Computed values

Crystal  Symmetry  System  Functional  Result
Ho5AsS5  C2/m, No. 12  -  r2SCAN meta-GGA  mass per unit volume 6.93 g cm⁻³; energy relative to competing phases 2 meV atom⁻¹; DOS(EF) 0.25 per eV per atom
Mn2SnSe4  Cmmm, No. 65  -  optB86b-vdW  theoretical E_gap 0.00 eV
Ta5Mo4Cr  P4/mmm, No. 123  -  r2SCAN meta-GGA  Fermi-level spin polarization -21 %
MgSc4PtCu2  R-3m  (10-10) surface, 6.7 Å film  WC  near-Fermi-level density of states (DOS, window half-width ≈ 0.2 eV) 0.932 states/eV per atom